DFT results

Calculations on KBaCoH6 in F-43m with r2SCAN shifted to the HSE06 gap yield an E_onset (direct absorption, α = 10/μm) of 5.86 eV, an absorption coefficient at 589 nm from direct transitions of 0.00 per μm and an ideal solar cell efficiency for a 0.5 μm thick absorber with direct absorption only of 0.0 %.

With r2SCAN shifted to the HSE06 gap, we obtain for sulvanite-type Cu3S4Ta in P-43m, No. 215 an E_onset (direct absorption, α = 10/μm) of 3.55 eV, an absorption coefficient at 589 nm from direct transitions of 0.00 per μm and an ideal solar cell efficiency for a 0.5 μm thick absorber with direct absorption only of 1.2 %.

With r2SCAN shifted to the HSE06 gap, we obtain for Al5Bi3O12 in Ia-3d, No. 230 an E_onset (direct absorption, α = 10/μm) of 4.74 eV, an absorption coefficient at 589 nm from direct transitions of 0.00 per μm and an ideal solar cell efficiency for a 0.5 μm thick absorber with direct absorption only of 0.0 %.

Calculations on BrH4N phase IV with r2SCAN+rVV10 shifted to the HSE06 gap yield an E_onset (direct absorption, α = 10/μm) of 6.32 eV, an absorption coefficient at 589 nm from direct transitions of 0.00 per μm and an ideal solar cell efficiency for a 0.5 μm thick absorber with direct absorption only of 0.0 %.

Calculations on AmO6PaRa2 in Fm-3m, No. 225 with r2SCAN shifted to the HSE06 gap yield an E_onset (direct absorption, α = 10/μm) of 3.29 eV, an absorption coefficient at 589 nm from direct transitions of 0.00 per μm and an ideal solar cell efficiency for a 0.5 μm thick absorber with direct absorption only of 0.5 %.

Calculations on Cl6Cs2SrV in Fm-3m, No. 225 with r2SCAN+U+rVV10 shifted to the HSE06 gap yield an E_onset (direct absorption, α = 10/μm) of 6.05 eV, an absorption coefficient at 589 nm from direct transitions of 0.00 per μm and an ideal solar cell efficiency for a 0.5 μm thick absorber with direct absorption only of 0.0 %.

With r2SCAN+rVV10 shifted to the HSE06 gap, we obtain for S4SbV in C2/m, No. 12 an E_onset (direct absorption, α = 10/μm) of 1.52 eV.

With r2SCAN shifted to the HSE06 gap + spin-orbit coupling, we obtain for CaF8Hg3 in Pm-3m, No. 221 an E_onset (direct absorption, α = 10/μm) of 5.20 eV, an absorption coefficient at 589 nm from direct transitions of 0.00 per μm and an ideal solar cell efficiency for a 0.5 μm thick absorber with direct absorption only of 0.1 %.

Calculations on Cl6Fr2InY in Fm-3m, No. 225 with r2SCAN+rVV10 shifted to the HSE06 gap yield an E_onset (direct absorption, α = 10/μm) of 4.37 eV, an absorption coefficient at 589 nm from direct transitions of 0.00 per μm and an ideal solar cell efficiency for a 0.5 μm thick absorber with direct absorption only of 0.0 %.

With r2SCAN+rVV10 shifted to the HSE06 gap, we obtain for AsBr6Cs2K in Fm-3m, No. 225 an E_onset (direct absorption, α = 10/μm) of 3.85 eV, an absorption coefficient at 589 nm from direct transitions of 0.00 per μm and an ideal solar cell efficiency for a 0.5 μm thick absorber with direct absorption only of 0.6 %.

With r2SCAN shifted to the HSE06 gap, we obtain for BaHfF6 in Fm-3m an E_onset (direct absorption, α = 10/μm) of 10.09 eV, an absorption coefficient at 589 nm from direct transitions of 0.00 per μm and an ideal solar cell efficiency for a 0.5 μm thick absorber with direct absorption only of 0.0 %.

Calculations on Pd2Sc2O7 in Fd-3m with r2SCAN shifted to the HSE06 gap yield an E_onset (direct absorption, α = 10/μm) of 3.30 eV, an absorption coefficient at 589 nm from direct transitions of 0.00 per μm and an ideal solar cell efficiency for a 0.5 μm thick absorber with direct absorption only of 3.7 %.

Calculations on Cl6HKRu in P-1, No. 2 with r2SCAN+rVV10 shifted to the HSE06 gap yield an E_onset (direct absorption, α = 10/μm) of 1.95 eV and an ideal solar cell efficiency for a 0.5 μm thick absorber with direct absorption only of 26.5 %.

Calculations on RbCaIrH6 in F-43m with r2SCAN shifted to the HSE06 gap + spin-orbit coupling yield an E_onset (direct absorption, α = 10/μm) of 5.32 eV, an absorption coefficient at 589 nm from direct transitions of 0.00 per μm and an ideal solar cell efficiency for a 0.5 μm thick absorber with direct absorption only of 0.0 %.

With r2SCAN+rVV10 shifted to the HSE06 gap, we obtain for Rb6BaCl8 in Fm-3m an E_onset (direct absorption, α = 10/μm) of 7.26 eV, an absorption coefficient at 589 nm from direct transitions of 0.00 per μm and an ideal solar cell efficiency for a 0.5 μm thick absorber with direct absorption only of 0.0 %.

Calculations on NbO12Pa3Tl4 in Im-3m, No. 229 with r2SCAN shifted to the HSE06 gap yield an E_onset (direct absorption, α = 10/μm) of 4.18 eV, an absorption coefficient at 589 nm from direct transitions of 0.00 per μm and an ideal solar cell efficiency for a 0.5 μm thick absorber with direct absorption only of 0.2 %.